RuPt<sub>4</sub> [#166]
functional: r2SCAN
unscreened plasma energy of free electrons: 7.05 eV
least unscreened plasma energy over polarisations: 5.58 eV
plasmonic quality −ε1/ε2 at 633 nm: 1.1
sunlight absorbed by an opaque piece: 18 %
daylight through a 10 nm film: 14 %
width of hyperbolic range: 0.00 eV

MgIr<sub>2</sub>O<sub>6</sub> [#136]
functional: MACE-MPA-0 (machine-learned potential)
shear modulus (Hill average): 65.61 GPa
Young's modulus (Hill average): 176.1 GPa
elastic constant C11: 210.6 GPa
elastic constant C12: 174.2 GPa
elastic constant C13: 142.3 GPa
elastic constant C33: 365.1 GPa

Hf<sub>2</sub>ZrIr<sub>3</sub> [#65]
functional: r2SCAN
mean Bader charge (Hf): 1.77 e
mean Bader charge (Zr): 1.65 e
mean Bader charge (Ir): -1.73 e

Ca8RuIn2 [C2/m]
functional: r2SCAN
nearest neighbours (Ca–Ru): 2.87 Å
nearest neighbours (Ca–In): 3.23 Å

Ba2SrZn3O6 [C2]
functional: PBEsol
volume: 15.9 Å³ per atom

CsCu<sub>3</sub>S<sub>2</sub>(0001) slab [#164], terminated by half a plane of Cs, with S beneath
functional: r2SCAN+rVV10
calculated gap at face: 1.64 eV

a-ZrHfYO<sub>x</sub> (Zr:Hf:Y = 68:16:16)
functional: r2SCAN+rVV10
remark: a learned potential made the glass; this method failed its lab check; its conductivities tend to be low
Allen-Feldman thermal conductivity (600 K): 1.15 W/(m K)

WPt<sub>8</sub>Zn<sub>2</sub> [#12]
functional: r2SCAN
field gradient Vzz (W): -4.19 ×10²¹ V/m²
field gradient Vzz (Zn): -1.91 ×10²¹ V/m²
field gradient's asymmetry (Zn): 0.28
quadrupole coupling size (Zn): 5.64 MHz
highest NQR line (Zn): 1.67 MHz

SrSnSe<sub>3</sub> [#62]
functional: r2SCAN+rVV10
hole mass (along b): 0.44 m_e
hole mass (along a): 0.67 m_e
hole mass (along c): 4.6 m_e

MgCd<sub>2</sub>Zn<sub>4</sub>Te<sub>7</sub> [#160]
functional: PET-OMat-S+D3(BJ) (machine-learned potential)
remark: without LO-TO splitting
highest zone-center phonon: 284 cm⁻¹

InAl<sub>3</sub>N<sub>2</sub>As<sub>2</sub> [#156]
functional: rev-vdW-DF2
density of states within about 0.2 eV of the Fermi level: 0.086 states/eV per atom

La2Pd4CuAl3 [P-4m2]
functional: r2SCAN
volume: 19.4 Å³ per atom

I41/a BaWO4(001) on Cmc21 SrBi2Ta2O9(100)
functional: r2SCAN+rVV10
shortest distance across: 2.39 Å
interface dipole: -1.20 eV

Ca<sub>3</sub>Pt<sub>2</sub>Ga<sub>4</sub> [#12]
functional: r2SCAN
absorption of a small sphere in water (400 to 700 nm): 21 μm²/μm³
absorption of a small sphere in water (700 to 1350 nm): 6.7 μm²/μm³

Sr3Cu2 [R-3]
functional: r2SCAN
states at the Fermi level per eV per atom of its element (Sr 4d): 0.60
states at the Fermi level per eV per atom of its element (Cu 3d): 0.045

FeNiAl2 [P4/mmm], (111) surface
functional: r2SCAN
surface energy: 2.09 J/m²

CuHgO2 [C2/m], start: HSE06
functional: G0W0 from HSE06
band gap by G0W0 from HSE06: 2.70 eV
least direct gap within one spin by G0W0 from HSE06: 2.73 eV
splitting of the conduction edge between the spins by G0W0 from HSE06: 0.00 eV
splitting of the valence edge between the spins by G0W0 from HSE06: 0.00 eV

Zn<sub>2</sub>SnSe<sub>4</sub> [#82], antimony-for-tin substitution (Sb<sub>Sn</sub>), under the most favorable growth conditions for the defect
functional: r2SCAN+rVV10 with HSE06 band edges
formation energy with Fermi level at valence band top (charge +1): -0.13 eV
formation energy with Fermi level at valence band top (charge 0): 0.88 eV
formation energy with Fermi level at valence band top (charge -1): 2.29 eV
formation energy with Fermi level at valence band top (charge -2): 4.97 eV

C6H15BrN2O4 [P21]
functional: r2SCAN+rVV10
electron effective mass: 13.00 electron masses

CaCo<sub>2</sub>N<sub>2</sub> [#140]
functional: r2SCAN
plasma frequency: 2.49 eV
rms Fermi velocity: 4.25 ×10⁵ m/s
resistivity times mean free path: 36.2 ×10⁻¹⁶ Ω m²
lowest plasma frequency: 0.68 eV
highest plasma frequency: 3.01 eV
resistivity times mean free path along best axis: 25.2 ×10⁻¹⁶ Ω m²

I41/amd YPO4(100) on R-3m NaYS2(0001)
functional: r2SCAN+rVV10 with HSE06 band edges
valence offset (film less substrate): -4.49 eV
conduction offset (film less substrate): 0.201 eV

Y<sub>5</sub>SbTe<sub>4</sub> [#87]
functional: r2SCAN+rVV10
volume: 29.1 Å³ per atom

Zr<sub>2</sub>ZnIn [#123]
functional: HSE06
remark: doubtful: it includes the strain energy of another functional's geometry
formation energy: -0.31 eV per atom

BaSrCu<sub>2</sub>Zn<sub>2</sub> [#164]
functional: PBEsol
remark: without LO-TO splitting
highest zone-center phonon: 165 cm⁻¹